Computed values

formula & space group & system & method & energy of hydrolysis to HF [eV per H₂O] \\
\hline
Tl2MoF5 & C2/c & anion: F & r²SCAN+U & 0.50 \\